HSE predicts that orthorhombic NbCo$_2$B$_2$ [Fmmm] has a unit-cell volume of 188.3 Å³ and a number of atoms in the cell of 20.
PET-MAD-S 1.6+D3(BJ) (machine-learned potential) gives orthorhombic SO$_2$ [Aea2] a unit-cell volume (12 atoms) of 210.9 Å³ and a volume per atom of 17.57 Å³.
r²SCAN gives Mn3Fe [R-3m] a unit-cell volume (hexagonal axes, Z = 3) of 153.5 Å³.
SevenNet-0 (machine-learned potential) gives orthorhombic CrTiTaC$_3$ [Imm2] a unit-cell volume of 121.9 Å³ and a number of formula units Z of 2.
r²SCAN gives orthorhombic HfVP [Pnma] a unit-cell volume (12 atoms) of 178.1 Å³ and a volume per atom of 14.84 Å³.
PET-OMat-S (machine-learned potential) gives tetragonal V$_2$MnOs$_2$ [I4mm] a unit-cell volume (10 atoms) of 134.4 Å³ and a volume per atom of 13.44 Å³.
SCAN+rVV10 gives cubic NiPd$_3$In$_8$ [Pm$\bar{3}$m] a unit-cell volume (Z = 1) of 248.8 Å³.
MACE-MPA-0 (machine-learned potential) gives CoNiCu [P4/nmm] a unit-cell volume (Z = 2) of 67.61 Å³.